First-principles data

| compound | space group | case | functional | result |
|---|---|---|---|---|
| cubic Mn₁₇Fe₁₂ | I4̄3m | - | DFT-r2SCAN | smallest iron–iron separation d_min 2.36 angstrom; nearest-neighbour Mn–Fe distance 2.52 angstrom; smallest manganese–manganese separation d_min 2.59 angstrom |
| tetragonal KLi₂BN₂ | I4/mmm | - | DFT-r2SCAN | calculated energy band gap 3.80 eV |
| tetragonal MnPd₂Cu | P4/mmm | - | DFT-r2SCAN | imaginary part of the dielectric constant due to interband transitions at 3 eV 12; imaginary part of the dielectric constant due to interband transitions at 5 eV 5.8 |
| trigonal Y₆ZnGe₂S₁₄ | P3 | (101̄0) slab, terminated by S over S and Y, from the bulk band edges | DFT-HSE06 | surface ionization energy 6.56 eV |
| cubic NaBaCrH₆ | F4̄3m | - | DFT-r2SCAN | principal EFG component Vzz at the Na site 0.00 ×10²¹ V/m²; principal EFG component Vzz at the Ba site 0.024 ×10²¹ V/m²; electric field gradient asymmetry η at the barium nucleus 0.00; magnitude of e²qQ/h at the Ba site 0.137 MHz; highest-frequency Ba NQR line 0.068 MHz; principal EFG component Vzz at the Cr site 0.00 ×10²¹ V/m² |
| tetragonal NaFeO₂ | P4₁2₁2 | - | r²SCAN+U and HSE06 | static dielectric constant 7.0 |
| cubic Y₂Rh₆SiB | Fm3̄m | - | DFT-r2SCAN | mean Y Bader volume 14.2 Å3; mean Rh Bader volume 19.3 Å3; mean Si Bader volume 8.5 Å3; mean B Bader volume 6.0 Å3 |
| thenardite-type Ag₂SO₄ | - | neutral missing S atom (v_S), S-rich conditions | DFT-r2SCAN | unrelaxed defect formation energy 13.02 eV; net magnetic moment change Δμ 2 μB |